First-principles data

## cubic PrB₆(111)/trigonal Pd₃P₂S₈(0001) interface
r2SCAN+rVV10 results
shortest nearest-neighbour distance across the interface: 2.90 Å
interface dipole Δ: -0.914 eV

## fcc Pd(100)/cubic SrS(100) interface
r2SCAN+rVV10 results
shortest nearest-neighbour distance across the interface: 2.57 Å
interface dipole Δ: 2.33 eV

## tetragonal NbP(001)/monoclinic Pt₅Se₄(001) interface
r2SCAN+rVV10 results
shortest nearest-neighbour distance across the interface: 2.51 Å

## fcc Ag(111)/hexagonal perovskite Ba₅Nb₄O₁₅(0001) interface
r2SCAN+rVV10 results
shortest nearest-neighbour distance across the interface: 2.85 Å
interface dipole Δ: 2.10 eV

## tetragonal AlGaAs₂(001) [zincblende (100)]/cubic ZnSe(100) interface, lattice match 2
r2SCAN+rVV10 results
smallest atom-to-atom distance between the two slabs: 2.39 Å

## hexagonal NiSb(101̄0)/tetragonal HfO₂(001) interface
r2SCAN+rVV10 results
shortest nearest-neighbour distance across the interface: 2.74 Å
interface dipole Δ: -0.54 eV

## Pbam Y4C5(010) on P21/m ZrSe3(001)
r2SCAN+rVV10 results
shortest nearest-neighbour distance across the interface: 2.77 Å
interface dipole Δ: -1.65 eV

## cubic Cu₃TaSe₄(100)/kesterite Cu₂ZnSnS₄(001) interface
r2SCAN+rVV10 results
shortest nearest-neighbour distance across the interface: 2.27 Å